Calculated properties

monoclinic GaGePSr₂ [#11] was studied in r2SCAN+rVV10, where its volumetric mass density equals 4.12 g/cc, its formation energy ΔEcp relative to the most competing phases equals 47 meV/atom and its cohesive energy (E_coh) equals 3.78 eV atom⁻¹.
MnSn4 [I4/mmm] was studied in r2SCAN, where its volumetric mass density equals 6.87 g/cc, its formation energy ΔEcp relative to the most competing phases equals 68 meV/atom, its cohesive energy (E_coh) equals 3.17 eV atom⁻¹ and its DOS at the Fermi level equals 0.41 per eV per atom.